DFT-r2SCAN predicts that Al1 La2 Ru2 (Cmce) has a volume of 22.2 Å³ per atom.

r2SCAN+rVV10 predicts that Mn2CrSbS6 (Imma) has a formation energy of -0.77 eV per atom.